compound; symmetry; method; fractional change in magnetic moment per fractional change in volume; bulk modulus (K) [GPa]
ZrCoH3; Cmcm; r2SCAN meta-GGA; 1.05; 148
Fe3Co2Pt4; C2/m; r2SCAN meta-GGA; 0.36; 216
CsCe2S6; Amm2; r²SCAN+rVV10; 0.33; 37.3
MnRh6Cu; P4/mmm; r2SCAN meta-GGA; 0.87; 230
Fe13Co3; P4/mmm; r2SCAN meta-GGA; 0.47; 192
W3FeB3; Cmcm; r2SCAN meta-GGA; 2.81; 336
Sc2Mn2Sn2C; C2/m; r2SCAN meta-GGA; 1.01; 76.7
BiMgMn2O6; R3; r²SCAN+U; 0.52; 157
Fe2NbSn; Fm-3m; r2SCAN meta-GGA; 1.92; 150
YTi2Si2; I4/mmm; r2SCAN meta-GGA; 0.93; 110
VMnNi6; P4/mmm; r2SCAN meta-GGA; 1.33; 207
Ta4Nb4V; I4/mmm; r2SCAN meta-GGA; 3.41; 179
FeNi2Rh; P4/mmm; r2SCAN meta-GGA; 0.44; 217
Sc3SbP; Pmmn; r2SCAN meta-GGA; 0.93; 83.4
InMo4S8; F-43m; r2SCAN meta-GGA; 0.49; 91.8
Sc4MgCo3; P4/mmm; r2SCAN meta-GGA; 1.44; 73.9